Calculated properties

OsRu2Ti3 in P-3m1 by TPSS => DOS within ~0.4 eV of EF 0.259 states/eV per atom, ΔE_mix vs. Pm-3m TiOs and Pm-3m TiRu -0.685 meV atom⁻¹
Lu2Cu7 in C2/m by DFT (r2SCAN) => ρ_calc 10.14 g cm⁻³, cohesive energy of the solid 4.21 eV/atom, D(EF) 0.506 per eV per atom
PbSeO3 in R3m by G0W0 with spin-orbit coupling => theoretical VBM–CBM gap 3.83 eV; vs measured: PbSeO3 (P21/m): band gap 3.17 eV
ordered NaI0.6Br0.4 in Immm by the Bethe-Salpeter equation (on r2SCAN's bands) => exciton singlet–triplet splitting 22.0 meV, BSE binding energy of the lowest singlet exciton 0.440 eV, first bright exciton energy above S1 0.000 meV
IrNdGe2 in Immm by DFT (r2SCAN) (remark: 4f moments left out) => net magnetic moment μ 0.00 μB per atom
MnLi4OCl4 in P-3m1 by DFT (r2SCAN) => theoretical minimum direct energy gap 2.34 eV
ordered K0.25Na0.75Cl in Pm-3m by r2SCAN+rVV10 => formation energy per atom -2.13 eV/atom
CaF2 in Fm-3m by DFT-PBEsol => harmonic mean of the directional hole effective masses 1.908 m_0
GaAlAs2 in P3m1 by DFT-PBE => harmonic mean of the directional hole effective masses 0.167 m_0
InTi3N4 in Pm-3m by PET-OMAD-S (machine-learned potential) => formation energy per atom -1.20 eV/atom
Ca2AcP2 in I4/mmm by DFT (r2SCAN) => theoretical VBM–CBM gap 0.00 eV
antifluorite Na2S in Fm-3m by DFT (LDA) (remark: doubtful) => harmonic mean of the directional hole effective masses 0.900 m_0
AlGaCu2Se4 in I-42m by hybrid DFT (HSE06) => theoretical minimum direct energy gap 1.42 eV
AuCu3-type In3Th by DFT (r2SCAN) => room-temperature resistivity 9.4 micro-ohm cm
zinc-blende GaP in F-43m, (111)-plane biaxial strain: -2% by DFT-PBEsol => polycrystalline longitudinal elastic wave velocity vl 6.277 km s⁻¹, vt (polycrystal) 3.549 km s⁻¹, Debye temperature ΘD from the average sound velocity 436.8 K; vs measured: unstrained GaP (F-43m): longitudinal speed of sound 6.3 km/s, transverse speed of sound 3.75 km/s, Debye temperature 446 K (300 K)
cubic Laves phase Al2La in Fd-3m by phonons alone in r2SCAN, at 300 K => electron MFP at room temperature from r²SCAN 4.1 nm